Calculated properties

magnesium nickel germanide (Mg₂Ni₂Ge) [Immm, No. 71] by HSE -> theoretical bandgap energy 0.0 eV
cubic FeCo(110)/spinel ZnCr₂O₄(110) junction by r2SCAN+rVV10 (remark: this method failed a lab check: work of separation) -> separation work 2.03 J m-2
lead uranium oxide (PbUO₄) [Pbcm, No. 57], O self-interstitial (Oᵢ) by HSE (remark: further charges may be stable) -> (2-/0) level relative to the valence band maximum 1.88 eV, (2-/0) level's depth below the conduction band minimum 1.26 eV
Y3Mg3AgAl2 [P-62m] by r²SCAN -> Vzz(Ag) 1.05 ×10²¹ V/m², silver electric field gradient (EFG) asymmetry parameter 0.00, Vzz(Al) -1.34 ×10²¹ V/m², aluminum electric field gradient (EFG) asymmetry parameter 0.00, abs(CQ) for Al 4.76 MHz, maximum aluminum nuclear quadrupole resonance (NQR) frequency 1.43 MHz
scandium silver silicide (ScAgSi) [F4̄3m, No. 216] by r²SCAN -> crystal density 5.03 g/cm3, energy above the lowest-energy combination of other phases 192 meV/atom, energy of cohesion 4.24 eV/atom
intermetallic VWCrMn [F4̄3m, No. 216] by r²SCAN -> V magnetic moment -1.10 μ_B, W magnetic moment -0.38 μ_B, Cr magnetic moment 0.92 μ_B, Mn magnetic moment 1.16 μ_B
L12 SnPd₃ [Pm3̄m, No. 221] by r²SCAN -> mean vibrational wavenumber of the Pd sublattice 128 cm^-1, mean vibrational wavenumber of the Sn sublattice 118 cm^-1
Cu2AgAu6 [C2/m] by r²SCAN -> ωp 7.73 eV, Fermi velocity vF (rms) 11.7 ×10⁵ m/s, figure of merit ρ0λ 9.95 ×10⁻¹⁶ Ω m², lowest free-carrier plasma energy 7.08 eV, maximum plasma frequency 8.12 eV, resistivity–mean free path product along the best axis 9.16 ×10⁻¹⁶ Ω m²
nickel palladium germanide (NiPd₃Ge₂) [Ibam, No. 72] by r²SCAN -> Ni 3d projected DOS at the Fermi level (states/eV per Ni atom) 0.22, Pd 4d projected DOS at the Fermi level (states/eV per Pd atom) 0.087, Ge 4s projected DOS at the Fermi level (states/eV per Ge atom) 0.036, Ge 4p projected DOS at the Fermi level (states/eV per Ge atom) 0.17
barium bismuth indium selenide (Ba₂BiInSe₅) [Cmc2₁, No. 36] by r2SCAN+rVV10 -> phonon contribution to the Helmholtz free energy (T = 50 K) 19 meV/atom, phonon contribution to the Helmholtz free energy (T = 100 K) 12 meV/atom, phonon contribution to the Helmholtz free energy (T = 200 K) -17 meV/atom, phonon contribution to the Helmholtz free energy (T = 298 K) -57 meV/atom, phonon contribution to the Helmholtz free energy (T = 600 K) -225 meV/atom, phonon contribution to the Helmholtz free energy (T = 1000 K) -507 meV/atom
S₂O₆I₂F₂ [P2₁2₁2₁, No. 19] by r2SCAN+rVV10 shifted to the HSE06 gap -> refractive index for 589 nm light polarised parallel to the a-axis 1.92, RI at 589 nm (along b) 1.87, c-axis refractive index at 589 nm 2.02
CaPt5P [P4/mmm] by r²SCAN -> shear modulus of elasticity 61.7 GPa, Young's modulus of elasticity 167 GPa, Poisson ratio 0.35, crystal density 15.4 g/cm3, K 188 GPa, universal elastic anisotropy (AU) 1.4
orthorhombic SnSe(011) surface [Pnma, No. 62] by r2SCAN+rVV10 -> surface energy σ 0.4 J m-2
Cs2MoS4 [Pnma], (001) surface, ending in Cs over 2 S by r2SCAN+rVV10 -> theoretical electronic band gap of the surface 1.97 eV
GaAlF6 [R-3] by r²SCAN -> highest LO frequency of the IR-active modes 750 cm^-1
MoO₈P₂ [P2₁/c, No. 14] by r²SCAN -> electron effective mass mn* (density of states) 12 m0, CB effective density of states at room temperature 1e+21 cm⁻³, spacing of the two lowest CBs 0.00 eV, hole effective mass 13 m0, valence-band density-of-states effective mass 13 m0, valence band effective density of states Nv at room temperature 1.1e+21 cm⁻³
BiIn2RuO8 [Cmmm] by r²SCAN -> electron effective mass mn* (density of states) 7.7 m0, CB effective density of states at room temperature 5.4e+20 cm⁻³, energy difference from the first conduction band to the next with the same spin 0.38 eV, hole effective mass 6.4 m0, valence-band density-of-states effective mass 8.8 m0, valence band effective density of states Nv at room temperature 6.6e+20 cm⁻³
C₆H₆MnO₆S [Pnma, No. 62] by r2SCAN+rVV10 -> bulk modulus B0 29 GPa
yttrium palladium silicide (Y₃Pd₂Si₃) [Cmcm, No. 63] by r2SCAN+SOC (remark: The undoped crystal's own electrons and holes change the coefficient by 10 μV/K or more up to 10²¹ per cm³ at 300 K, up to 10²¹ at 600 K and up to 10²¹ at 900 K, and the second set's often at heavier doping and lower temperature too. Those values hang on the overlap, and on giving electrons and holes the same relaxation time. HSE06 gives these bands no gap) -> Seebeck coefficient α at room temperature without doping 4 uV/K, Seebeck coefficient α at 600 K without doping 9 uV/K, Seebeck coefficient α at 900 K without doping 14 uV/K
intermetallic TiCuGa [Imma, No. 74] by r²SCAN -> interband ε2 at 0.5 eV 50, interband ε2 at 0.75 eV 43, interband ε2 at 1 eV 37, interband ε2 at 1.25 eV 29, interband ε2 at 1.5 eV 22, interband ε2 at 2 eV 17
intermetallic LiMgHf₂Rh₄ [R3̄m, No. 166] by r²SCAN -> avg. Bader vol. (Li) 3.0 Å3, avg. Bader vol. (Mg) 5.1 Å3, avg. Bader vol. (Hf) 13.0 Å3, avg. Bader vol. (Rh) 22.2 Å3
intermetallic HfTi₂Ni₂ [P4/mbm, No. 127] by r²SCAN -> real part of the dielectric constant at a wavelength of 633 nm -3.4, imaginary dielectric function ε2(633 nm) 20
yttrium gold telluride (Y₂Au₂Te) [P6̄m2, No. 187] by HSEsol -> lowest q = 0 optical phonon frequency ν_opt (minus sign if imaginary) 48.13 cm^-1
copper gallium aluminum telluride (Cu₂GaAlTe₄) [I4̄, No. 82], holes by r2SCAN+SOC (remark: The undoped crystal's own electrons and holes change the coefficient by 10 μV/K or more up to 10¹⁸ per cm³ at 900 K, and the second set's often at heavier doping and lower temperature too. Those values hang on the gap, and on giving electrons and holes the same relaxation time. r2SCAN usually makes a gap too narrow. HSE06 gives these bands a gap of 1.39 eV) -> thermoelectric power (TEP) at 900 K with doping of 1e+18 per cubic centimetre 444 uV/K, thermoelectric power (TEP) at 900 K with doping of 1e+19 per cubic centimetre 422 uV/K, thermoelectric power (TEP) at 900 K with doping of 1e+20 per cubic centimetre 238 uV/K, thermoelectric power (TEP) at 900 K with doping of 1e+21 per cubic centimetre 104 uV/K
cesium titanium sulfide (Cs₅Ti₂S₆) [C2/c, No. 15] by r2SCAN+rVV10 -> n(Cs 5p) per atom summed over filled states 6.0, VBM-referenced center of mass of the occupied Cs 5p partial DOS -9.08 eV, n(Ti 3d) per atom summed over filled states 2.7, VBM-referenced center of mass of the occupied Ti 3d partial DOS -2.68 eV, n(S 3p) per atom summed over filled states 5.0, VBM-referenced center of mass of the occupied S 3p partial DOS -2.64 eV
tetragonal Y₂Ge₂O₇ by r2SCAN+rVV10 -> shear modulus of elasticity 61 GPa, Young's modulus of elasticity 160 GPa
intermetallic Y₂Pt₂Al₃ [C2/m, No. 12] by r²SCAN -> cell volume per atom 19 Å³/atom
tetragonal Ta₃B₂(110) deposited on orthorhombic Si₂N₂O(010) by r2SCAN+rVV10 with HSE06 band edges (remark: this method failed a lab check: a barrier's change between two metals on one substrate) -> n-type Schottky barrier height 3.40 eV, p-type Schottky barrier height 3.25 eV
Ca₂OF₂ [P3̄m1, No. 164] by HSE -> theoretical bandgap energy 6.6 eV
intermetallic Sr₂NiCu₆Zn [C2/m, No. 12] by r²SCAN -> bulk resistivity times mean free path along the axis where the product is largest 26.3 ×10⁻¹⁶ Ω m²
silver copper nickel chloride (AgCu₂NiCl₆) [R3̄, No. 148] by HSE -> largest unsigned sphere-projected magnetic moment among nickel sites 1.69 μ_B, largest unsigned sphere-projected magnetic moment among copper sites 0.34 μ_B
CaB₂H₈ [C2, No. 5] by r²SCAN -> cell volume per atom 8 Å³/atom